crystal & space group & system & functional & remark & result \\
\hline
YF3 & Cmcm & electrons & HSE06 + SOC & - & Seebeck coefficient at 900 K (doping 1e+18 per cm³) -704 μV/K; Seebeck coefficient at 900 K (doping 1e+19 per cm³) -507 μV/K; Seebeck coefficient at 900 K (doping 1e+20 per cm³) -312 μV/K; Seebeck coefficient at 900 K (doping 1e+21 per cm³) -148 μV/K \\
SnTaO3 & C2 & n-type carriers & HSE06 + SOC & - & Seebeck coefficient at 900 K (doping 1e+18 per cm³) -84 μV/K; Seebeck coefficient at 900 K (doping 1e+19 per cm³) -101 μV/K; Seebeck coefficient at 900 K (doping 1e+20 per cm³) -87 μV/K \\
Mg2Te3O8 & C2/c & p-type carriers & HSE06 + SOC & - & Seebeck coefficient at 900 K (doping 1e+18 per cm³) 759 μV/K; Seebeck coefficient at 900 K (doping 1e+19 per cm³) 561 μV/K; Seebeck coefficient at 900 K (doping 1e+20 per cm³) 363 μV/K; Seebeck coefficient at 900 K (doping 1e+21 per cm³) 167 μV/K \\
CsNaS & P4/nmm & holes & r²SCAN + SOC & - & Seebeck coefficient at 900 K (doping 1e+18 per cm³) 831 μV/K; Seebeck coefficient at 900 K (doping 1e+19 per cm³) 632 μV/K; Seebeck coefficient at 900 K (doping 1e+20 per cm³) 436 μV/K; Seebeck coefficient at 900 K (doping 1e+21 per cm³) 248 μV/K \\
Cd3BeTe4 & I-42m & p-type carriers & r²SCAN + SOC & - & Seebeck coefficient at 900 K (doping 1e+18 per cm³) 628 μV/K; Seebeck coefficient at 900 K (doping 1e+19 per cm³) 430 μV/K; Seebeck coefficient at 900 K (doping 1e+20 per cm³) 240 μV/K; Seebeck coefficient at 900 K (doping 1e+21 per cm³) 94 μV/K \\
sodalite-type Sr4Al6O12S & - & n-type carriers & HSE06 + SOC & - & Seebeck coefficient at 900 K (doping 1e+18 per cm³) -529 μV/K; Seebeck coefficient at 900 K (doping 1e+19 per cm³) -332 μV/K; Seebeck coefficient at 900 K (doping 1e+20 per cm³) -151 μV/K \\
AgBiMo4O14 & I4 & electrons & HSE06 + SOC & - & Seebeck coefficient at 900 K (doping 1e+18 per cm³) -741 μV/K; Seebeck coefficient at 900 K (doping 1e+19 per cm³) -542 μV/K; Seebeck coefficient at 900 K (doping 1e+20 per cm³) -344 μV/K; Seebeck coefficient at 900 K (doping 1e+21 per cm³) -145 μV/K \\
KErO2 & R-3m & n-type carriers & DFT-HSE06 & - & Seebeck coefficient at 900 K (doping 1e+18 per cm³) -696 μV/K; Seebeck coefficient at 900 K (doping 1e+19 per cm³) -498 μV/K; Seebeck coefficient at 900 K (doping 1e+20 per cm³) -303 μV/K; Seebeck coefficient at 900 K (doping 1e+21 per cm³) -128 μV/K \\
barium ditelluride & I4/mcm & p-type carriers & r²SCAN + SOC & The undoped crystal's own electrons and holes change the coefficient by 10 μV/K or more up to 10¹⁸ per cm³ at 600 K and up to 10¹⁹ at 900 K, and the second set's often at heavier doping and lower temperature too. Those values hang on the gap, and on giving electrons and holes the same relaxation time. r2SCAN usually makes a gap too narrow. HSE06 gives these bands a gap of 1.06 eV & Seebeck coefficient at 900 K (doping 1e+18 per cm³) 106 μV/K; Seebeck coefficient at 900 K (doping 1e+19 per cm³) 344 μV/K; Seebeck coefficient at 900 K (doping 1e+20 per cm³) 193 μV/K; Seebeck coefficient at 900 K (doping 1e+21 per cm³) 68 μV/K \\
Ag3NbSe2S2 & Cmm2 & n-type carriers & HSE06 + SOC & - & Seebeck coefficient at 900 K (doping 1e+18 per cm³) -745 μV/K; Seebeck coefficient at 900 K (doping 1e+19 per cm³) -547 μV/K; Seebeck coefficient at 900 K (doping 1e+20 per cm³) -349 μV/K; Seebeck coefficient at 900 K (doping 1e+21 per cm³) -154 μV/K \\
ordered Sr0.5Ca1.5Si & Pmc21 & n-type carriers & HSE06 + SOC & - & Seebeck coefficient at 900 K (doping 1e+18 per cm³) -458 μV/K; Seebeck coefficient at 900 K (doping 1e+19 per cm³) -365 μV/K; Seebeck coefficient at 900 K (doping 1e+20 per cm³) -203 μV/K; Seebeck coefficient at 900 K (doping 1e+21 per cm³) -105 μV/K \\
ordered AlSb0.5P0.5 & I-42d & n-type carriers & HSE06 + SOC & - & Seebeck coefficient at 900 K (doping 1e+18 per cm³) -615 μV/K; Seebeck coefficient at 900 K (doping 1e+19 per cm³) -418 μV/K; Seebeck coefficient at 900 K (doping 1e+20 per cm³) -228 μV/K; Seebeck coefficient at 900 K (doping 1e+21 per cm³) -87 μV/K \\
CdSc2S4 thiospinel & - & n-type carriers & HSE06 + SOC & - & Seebeck coefficient at 900 K (doping 1e+18 per cm³) -491 μV/K; Seebeck coefficient at 900 K (doping 1e+19 per cm³) -296 μV/K; Seebeck coefficient at 900 K (doping 1e+20 per cm³) -127 μV/K \\
Bi6O8S & R-3 & n-type carriers & r²SCAN + SOC & - & Seebeck coefficient at 900 K (doping 1e+18 per cm³) -658 μV/K; Seebeck coefficient at 900 K (doping 1e+19 per cm³) -460 μV/K; Seebeck coefficient at 900 K (doping 1e+20 per cm³) -265 μV/K; Seebeck coefficient at 900 K (doping 1e+21 per cm³) -89 μV/K \\
ordered Hg0.5Cd0.5Se & P3m1 & n-type carriers & HSE06 + SOC & - & Seebeck coefficient at 900 K (doping 1e+18 per cm³) -237 μV/K; Seebeck coefficient at 900 K (doping 1e+19 per cm³) -127 μV/K \\
KZn(CO3)F & P-6c2 & holes & HSE06 + SOC & - & Seebeck coefficient at 900 K (doping 1e+18 per cm³) 867 μV/K; Seebeck coefficient at 900 K (doping 1e+19 per cm³) 669 μV/K; Seebeck coefficient at 900 K (doping 1e+20 per cm³) 470 μV/K; Seebeck coefficient at 900 K (doping 1e+21 per cm³) 272 μV/K \\